According to r²SCAN+rVV10, Sn0.71W0.16Mg0.13O2.03 glass (remark: a learned potential made the glass) has a harmonic vibrational heat capacity per unit mass at 500 K of 0.448 J/(g K) and a harmonic vibrational heat capacity per unit mass at 600 K of 0.464 J/(g K).

According to r2SCAN meta-GGA, glassy Co14Fe66P10W10 (remark: a learned potential made the glass; some cells are partly ordered) has a harmonic vibrational heat capacity per unit mass at 100 K of 0.203 J/(g K), a harmonic vibrational heat capacity per unit mass at 150 K of 0.273 J/(g K), a harmonic vibrational heat capacity per unit mass at 200 K of 0.310 J/(g K), a harmonic vibrational heat capacity per unit mass at 250 K of 0.331 J/(g K), a harmonic vibrational heat capacity per unit mass at 300 K of 0.343 J/(g K) and a harmonic vibrational heat capacity per unit mass at 400 K of 0.356 J/(g K).

According to r²SCAN+rVV10, amorphous Y2Hf2O7 (remark: a learned potential made the glass) has a harmonic vibrational heat capacity per unit mass at 500 K of 0.385 J/(g K) and a harmonic vibrational heat capacity per unit mass at 600 K of 0.396 J/(g K).

At the r2SCAN meta-GGA level, glassy B12Co16Fe61Si11 (remark: a learned potential made the glass) shows a harmonic vibrational heat capacity per unit mass at 100 K of 0.236 J/(g K), a harmonic vibrational heat capacity per unit mass at 150 K of 0.336 J/(g K), a harmonic vibrational heat capacity per unit mass at 200 K of 0.395 J/(g K), a harmonic vibrational heat capacity per unit mass at 250 K of 0.431 J/(g K), a harmonic vibrational heat capacity per unit mass at 300 K of 0.454 J/(g K) and a harmonic vibrational heat capacity per unit mass at 400 K of 0.480 J/(g K).

According to r²SCAN+rVV10, SiOxNy glass (O:N = 49:51) (remark: a learned potential made the glass) has a harmonic vibrational heat capacity per unit mass at 100 K of 0.198 J/(g K), a harmonic vibrational heat capacity per unit mass at 150 K of 0.349 J/(g K), a harmonic vibrational heat capacity per unit mass at 200 K of 0.486 J/(g K), a harmonic vibrational heat capacity per unit mass at 250 K of 0.605 J/(g K), a harmonic vibrational heat capacity per unit mass at 300 K of 0.706 J/(g K) and a harmonic vibrational heat capacity per unit mass at 400 K of 0.859 J/(g K).

At the r²SCAN+rVV10 level, amorphous La59Si30Zr11 oxide (remark: a learned potential made the glass) shows a harmonic vibrational heat capacity per unit mass at 500 K of 0.466 J/(g K) and a harmonic vibrational heat capacity per unit mass at 600 K of 0.482 J/(g K).

According to r²SCAN+rVV10, AlSiOxNy glass (Al:Si = 62:38, O:N = 57:43) (remark: a learned potential made the glass) has a harmonic vibrational heat capacity per unit mass at 500 K of 0.990 J/(g K) and a harmonic vibrational heat capacity per unit mass at 600 K of 1.05 J/(g K).

At the r²SCAN+rVV10 level, HfSiOxNy glass (Hf:Si = 72:28, O:N = 50:50) (remark: a learned potential made the glass) shows a harmonic vibrational heat capacity per unit mass at 500 K of 0.347 J/(g K) and a harmonic vibrational heat capacity per unit mass at 600 K of 0.362 J/(g K).

According to r²SCAN+rVV10, Si0.55B0.23Al0.22O1.775 glass (remark: a learned potential made the glass; the cells have voids) has a harmonic vibrational heat capacity per unit mass at 100 K of 0.278 J/(g K), a harmonic vibrational heat capacity per unit mass at 150 K of 0.433 J/(g K), a harmonic vibrational heat capacity per unit mass at 200 K of 0.565 J/(g K), a harmonic vibrational heat capacity per unit mass at 250 K of 0.678 J/(g K), a harmonic vibrational heat capacity per unit mass at 300 K of 0.773 J/(g K) and a harmonic vibrational heat capacity per unit mass at 400 K of 0.920 J/(g K).

At the r²SCAN+rVV10 level, S5Sb32Se63 glass (remark: a learned potential made the glass) shows a harmonic vibrational heat capacity per unit mass at 500 K of 0.272 J/(g K) and a harmonic vibrational heat capacity per unit mass at 600 K of 0.273 J/(g K).

At the r²SCAN+rVV10 level, amorphous Al50Si50 oxynitride with 19% N (remark: a learned potential made the glass) shows a harmonic vibrational heat capacity per unit mass at 100 K of 0.225 J/(g K), a harmonic vibrational heat capacity per unit mass at 150 K of 0.388 J/(g K), a harmonic vibrational heat capacity per unit mass at 200 K of 0.531 J/(g K), a harmonic vibrational heat capacity per unit mass at 250 K of 0.652 J/(g K), a harmonic vibrational heat capacity per unit mass at 300 K of 0.751 J/(g K) and a harmonic vibrational heat capacity per unit mass at 400 K of 0.895 J/(g K).

At the r2SCAN meta-GGA level, glassy Co63Fe7Nb20Ta10 (remark: a learned potential made the glass; some cells are partly ordered) shows a harmonic vibrational heat capacity per unit mass at 500 K of 0.312 J/(g K) and a harmonic vibrational heat capacity per unit mass at 600 K of 0.315 J/(g K).

According to r²SCAN+rVV10, Bi0.39Ta0.33Hf0.28O1.97 glass (remark: a learned potential made the glass) has a harmonic vibrational heat capacity per unit mass at 100 K of 0.124 J/(g K), a harmonic vibrational heat capacity per unit mass at 150 K of 0.173 J/(g K), a harmonic vibrational heat capacity per unit mass at 200 K of 0.211 J/(g K), a harmonic vibrational heat capacity per unit mass at 250 K of 0.239 J/(g K), a harmonic vibrational heat capacity per unit mass at 300 K of 0.259 J/(g K) and a harmonic vibrational heat capacity per unit mass at 400 K of 0.285 J/(g K).

According to r²SCAN+rVV10, Si0.52Ba0.3B0.18O1.61 glass (remark: a learned potential made the glass) has a harmonic vibrational heat capacity per unit mass at 500 K of 0.631 J/(g K) and a harmonic vibrational heat capacity per unit mass at 600 K of 0.667 J/(g K).

According to r2SCAN meta-GGA, glassy Mo19Ni5Ta76 (remark: a learned potential made the glass; some cells are partly ordered) has a harmonic vibrational heat capacity per unit mass at 500 K of 0.155 J/(g K) and a harmonic vibrational heat capacity per unit mass at 600 K of 0.156 J/(g K).

At the r²SCAN+rVV10 level, amorphous Ge9Se83S8 (remark: a learned potential made the glass) shows a harmonic vibrational heat capacity per unit mass at 500 K of 0.327 J/(g K) and a harmonic vibrational heat capacity per unit mass at 600 K of 0.329 J/(g K).

According to r²SCAN+rVV10, C0.63Si0.37 glass (2.143 g/cc) (remark: a learned potential made the glass) has a harmonic vibrational heat capacity per unit mass at 500 K of 1.06 J/(g K) and a harmonic vibrational heat capacity per unit mass at 600 K of 1.14 J/(g K).

At the r²SCAN+rVV10 level, B0.68Y0.32O1.5 glass (remark: a learned potential made the glass) shows a harmonic vibrational heat capacity per unit mass at 500 K of 0.801 J/(g K) and a harmonic vibrational heat capacity per unit mass at 600 K of 0.855 J/(g K).

According to r²SCAN+rVV10, amorphous Ti45Hf31W15Ta9 oxide (remark: a learned potential made the glass) has a harmonic vibrational heat capacity per unit mass at 100 K of 0.154 J/(g K), a harmonic vibrational heat capacity per unit mass at 150 K of 0.233 J/(g K), a harmonic vibrational heat capacity per unit mass at 200 K of 0.295 J/(g K), a harmonic vibrational heat capacity per unit mass at 250 K of 0.341 J/(g K), a harmonic vibrational heat capacity per unit mass at 300 K of 0.376 J/(g K) and a harmonic vibrational heat capacity per unit mass at 400 K of 0.422 J/(g K).

At the r²SCAN+rVV10 level, In13Sb55Se32 glass (remark: a learned potential made the glass) shows a harmonic vibrational heat capacity per unit mass at 500 K of 0.230 J/(g K) and a harmonic vibrational heat capacity per unit mass at 600 K of 0.231 J/(g K).

According to r²SCAN+rVV10, amorphous In20Te80 (remark: a learned potential made the glass) has a harmonic vibrational heat capacity per unit mass at 500 K of 0.198 J/(g K) and a harmonic vibrational heat capacity per unit mass at 600 K of 0.198 J/(g K).

At the r²SCAN+rVV10 level, La0.82Zr0.18O1.59 glass (remark: a learned potential made the glass) shows a harmonic vibrational heat capacity per unit mass at 100 K of 0.176 J/(g K), a harmonic vibrational heat capacity per unit mass at 150 K of 0.249 J/(g K), a harmonic vibrational heat capacity per unit mass at 200 K of 0.297 J/(g K), a harmonic vibrational heat capacity per unit mass at 250 K of 0.329 J/(g K), a harmonic vibrational heat capacity per unit mass at 300 K of 0.350 J/(g K) and a harmonic vibrational heat capacity per unit mass at 400 K of 0.375 J/(g K).

At the r²SCAN+rVV10 level, Si–C–H glass (20 at.% Si, 54 at.% C and 26 at.% H, 1.998 g/cc) (remark: a learned potential made the glass) shows a harmonic vibrational heat capacity per unit mass at 100 K of 0.225 J/(g K), a harmonic vibrational heat capacity per unit mass at 150 K of 0.401 J/(g K), a harmonic vibrational heat capacity per unit mass at 200 K of 0.571 J/(g K), a harmonic vibrational heat capacity per unit mass at 250 K of 0.728 J/(g K), a harmonic vibrational heat capacity per unit mass at 300 K of 0.869 J/(g K) and a harmonic vibrational heat capacity per unit mass at 400 K of 1.10 J/(g K).

According to r²SCAN+rVV10, Ta0.57Bi0.43O2.07 glass (remark: a learned potential made the glass) has a harmonic vibrational heat capacity per unit mass at 100 K of 0.128 J/(g K), a harmonic vibrational heat capacity per unit mass at 150 K of 0.177 J/(g K), a harmonic vibrational heat capacity per unit mass at 200 K of 0.214 J/(g K), a harmonic vibrational heat capacity per unit mass at 250 K of 0.242 J/(g K), a harmonic vibrational heat capacity per unit mass at 300 K of 0.262 J/(g K) and a harmonic vibrational heat capacity per unit mass at 400 K of 0.289 J/(g K).

According to r²SCAN+rVV10, Si0.64Sr0.29Al0.07O1.675 glass (remark: a learned potential made the glass) has a harmonic vibrational heat capacity per unit mass at 100 K of 0.253 J/(g K), a harmonic vibrational heat capacity per unit mass at 150 K of 0.370 J/(g K), a harmonic vibrational heat capacity per unit mass at 200 K of 0.464 J/(g K), a harmonic vibrational heat capacity per unit mass at 250 K of 0.541 J/(g K), a harmonic vibrational heat capacity per unit mass at 300 K of 0.604 J/(g K) and a harmonic vibrational heat capacity per unit mass at 400 K of 0.697 J/(g K).

At the r²SCAN+rVV10 level, SiBaOxNy glass (Si:Ba = 87:13, O:N = 45:55) (remark: a learned potential made the glass) shows a harmonic vibrational heat capacity per unit mass at 500 K of 0.756 J/(g K) and a harmonic vibrational heat capacity per unit mass at 600 K of 0.806 J/(g K).

At the r²SCAN+rVV10 level, C–H glass (55 at.% C and 45 at.% H, 2.090 g/cc) (remark: a learned potential made the glass; the glass is under strong stress) shows a harmonic vibrational heat capacity per unit mass at 100 K of 0.171 J/(g K), a harmonic vibrational heat capacity per unit mass at 150 K of 0.346 J/(g K), a harmonic vibrational heat capacity per unit mass at 200 K of 0.536 J/(g K), a harmonic vibrational heat capacity per unit mass at 250 K of 0.737 J/(g K), a harmonic vibrational heat capacity per unit mass at 300 K of 0.942 J/(g K) and a harmonic vibrational heat capacity per unit mass at 400 K of 1.34 J/(g K).

At the r²SCAN+rVV10 level, amorphous Sn66Si27Zn7 oxide (remark: a learned potential made the glass) shows a harmonic vibrational heat capacity per unit mass at 500 K of 0.518 J/(g K) and a harmonic vibrational heat capacity per unit mass at 600 K of 0.540 J/(g K).

According to r²SCAN+rVV10, As32Ge30Te38 glass (remark: a learned potential made the glass) has a harmonic vibrational heat capacity per unit mass at 100 K of 0.194 J/(g K), a harmonic vibrational heat capacity per unit mass at 150 K of 0.227 J/(g K), a harmonic vibrational heat capacity per unit mass at 200 K of 0.242 J/(g K), a harmonic vibrational heat capacity per unit mass at 250 K of 0.249 J/(g K), a harmonic vibrational heat capacity per unit mass at 300 K of 0.254 J/(g K) and a harmonic vibrational heat capacity per unit mass at 400 K of 0.258 J/(g K).

At the r2SCAN meta-GGA level, glassy B14Co13Fe63W10 (remark: a learned potential made the glass) shows a harmonic vibrational heat capacity per unit mass at 500 K of 0.376 J/(g K) and a harmonic vibrational heat capacity per unit mass at 600 K of 0.381 J/(g K).

At the r²SCAN+rVV10 level, Ta0.59Y0.22Si0.19O2.185 glass (remark: a learned potential made the glass) shows a harmonic vibrational heat capacity per unit mass at 100 K of 0.149 J/(g K), a harmonic vibrational heat capacity per unit mass at 150 K of 0.218 J/(g K), a harmonic vibrational heat capacity per unit mass at 200 K of 0.270 J/(g K), a harmonic vibrational heat capacity per unit mass at 250 K of 0.311 J/(g K), a harmonic vibrational heat capacity per unit mass at 300 K of 0.342 J/(g K) and a harmonic vibrational heat capacity per unit mass at 400 K of 0.385 J/(g K).

At the r²SCAN+rVV10 level, Si0.58P0.16Ti0.15B0.11O2.025 glass (remark: a learned potential made the glass; the cells have voids) shows a harmonic vibrational heat capacity per unit mass at 500 K of 0.952 J/(g K) and a harmonic vibrational heat capacity per unit mass at 600 K of 1.02 J/(g K).